Computed values

Formula & Symmetry & System & Method & Remark & Result \\
\hline
MgHgSn2As4 & I-4 & holes & HSE06 + SOC & - & Seebeck coefficient α for a doping density of 1e+18/cm³ at 900 K -64 μV/K; Seebeck coefficient α for a doping density of 1e+19/cm³ at 900 K 388 μV/K; Seebeck coefficient α for a doping density of 1e+20/cm³ at 900 K 252 μV/K; Seebeck coefficient α for a doping density of 1e+21/cm³ at 900 K 110 μV/K \\
vanadyl phosphate (VO(PO$_{4}$)) & C2/m, monoclinic & - & r²SCAN+rVV10 & elastically unstable & elastic modulus c$_{44}$ 60.8 GPa; elastic modulus c$_{55}$ 39.3 GPa; elastic modulus c$_{66}$ -11.5 GPa; elastic modulus c$_{15}$ -15.3 GPa; elastic modulus c$_{25}$ -12.6 GPa; elastic modulus c$_{35}$ -47.6 GPa \\
PbSn$_{2}$Si & P$\bar{6}$m2, hexagonal & -3% uniaxial deformation along [0001], cell otherwise fixed & r²SCAN+SOC & doubtful & average DOS within approximately ±0.2 eV of the Fermi level 0.135 states/eV per atom \\
PtNi$_{2}$Hf & P4/mmm, tetragonal & - & r²SCAN & - & G-modulus 103 GPa; modulus of elasticity 266 GPa; lateral contraction ratio ν 0.29; density ρ 14.7 g/cm3; K 215 GPa; universal elastic anisotropy index 0.18 \\
CuY$_{2}$Ge$_{3}$ & Pmm2, orthorhombic & - & r²SCAN & - & worst-axis ρ$_{0λ}$ 24.2 ×10⁻¹⁶ Ω m² \\
ZrSi on Si(111) & - & - & r²SCAN & - & specific interfacial energy 0.858 J/m2 \\
CdMg$_{2}$Rb$_{3}$Cl$_{9}$ & P$\bar{3}$m1, trigonal & - & r²SCAN+rVV10 & - & energy separation between the two highest valence bands 0.00 eV \\
Sn$_{2}$Cs$_{2}$O$_{3}$ & Pnma, orthorhombic & - & r²SCAN+rVV10 & - & Cs 5p orbital occupancy per atom 5.9; Cs 5p-band center vs. VBM (occupied states) -8.26 eV; Sn 5s orbital occupancy per atom 1.3; Sn 5s-band center vs. VBM (occupied states) -4.37 eV; Sn 5p orbital occupancy per atom 1.5; Sn 5p-band center vs. VBM (occupied states) -2.32 eV \\
Ta$_{2}$GeC & P6$_{3}$/mmc, hexagonal & (0001) surface plane & r²SCAN & - & surface energy per unit area 2.27 J/m2 \\
Ti$_{2}$O(0001)/cubic C(111) & - & - & r²SCAN+rVV10 with HSE06 band edges & this method failed a lab check: a barrier's change between two metals on one substrate & Schottky barrier Φ$_{n}$ 4.17 eV; Schottky barrier Φ$_{p}$ 1.14 eV \\
Sn$_{2}$Ca$_{3}$GeF$_{18}$ & R32, rhombohedral & fixed Sr$_{3}$Sn$_{2}$GeF$_{18}$ cell & HSE & - & calculated bandgap 7.50 eV \\
Ag$_{3}$Mg$_{13}$ & P$\bar{6}$m2, hexagonal & - & r²SCAN & - & worst-axis ρ$_{0λ}$ 14.1 ×10⁻¹⁶ Ω m² \\
AgLaSrTe$_{3}$ & Cmcm, orthorhombic & (0 1 0) surface plane, terminated by Sr over 2 Te, from the bulk band edges & r²SCAN+rVV10 & - & E$_{vac}$ − E$_{VBM}$ 3.85 eV \\
WNbTlO$_{6}$ & Imma, orthorhombic & - & r²SCAN + SOC & - & SOC-induced valence-band spin splitting 0.00 meV; valence-band spin-splitting constant 0.00 eV Å; energy separation of the spin-split conduction bands 0.00 meV; coefficient α of the linear-in-k spin splitting in the conduction band 0.00 eV Å \\
FeSe$_{2}$O$_{5}$ & C2/c, monoclinic & - & r²SCAN+U & - & energy above the convex hull 40 meV per atom; density ρ 4.41 g/cm3 \\
cubic GeV$_{4}$S$_{8}$ & - & - & r²SCAN & - & formation energy -1.04 eV per atom \\
SbInSe2 & Cm & - & GGA-PBEsol & doubtful: it relaxed to a cell whose proportions differ from the given one's by over 8% & elastic stiffness constant C$_{44}$ 16.80 GPa; Poisson's ratio (Hill) 0.301; longitudinal sound velocity v$_{l}$ (polycrystalline) 3.035 km s⁻¹; shear sound speed (polycrystalline) 1.620 km s⁻¹; Debye temperature from elastic wave velocities 179.7 K \\
KBePO4 & Pna21 & K vacancy & r²SCAN with HSE06 band edges & further charges may be stable & N$_{unpaired}$ (q = 0) 1; N$_{unpaired}$ (q = -1) 0.00 \\
GaAg$_{2}$Sr & P6$_{3}$/mmc, hexagonal & - & r²SCAN & - & L* (CIELAB colour) 78; a* 4; CIELAB b* -3; CIELAB chroma C* 5 \\
SrNiRuGa2 & I-4m2 & - & r²SCAN & - & elastic modulus c$_{11}$ 140 GPa; elastic modulus c$_{12}$ 44.9 GPa; elastic modulus c$_{13}$ 46.3 GPa; elastic modulus c$_{33}$ 83.8 GPa; elastic modulus c$_{44}$ 42.5 GPa; elastic modulus c$_{66}$ 48.6 GPa \\
Sc$_{5}$Cu$_{9}$Se$_{12}$ & P31m, trigonal & - & r²SCAN+rVV10 & - & G-modulus 32 GPa; modulus of elasticity 83 GPa \\
β-sodium aluminate & - & - & G0W0 with the Bethe-Salpeter equation (from r²SCAN) & - & calculated G0W0+BSE optical gap 6.46 eV; lowest G₀W₀-BSE excitation energy at Q = 0 6.52 eV; calculated binding energy of the exciton associated with the optical gap 0.92 eV \\
Hf$_{4}$GaSe$_{8}$ & R$\bar{3}$m, rhombohedral & - & r²SCAN+rVV10 & - & interband contribution to ε$_{2}$ at 3 eV 7.3; interband contribution to ε$_{2}$ at 5 eV 6.5 \\
Rh$_{4}$Ca$_{3}$Ge$_{4}$ & Immm, orthorhombic & - & r²SCAN & - & net spin moment 0.00 μB/atom \\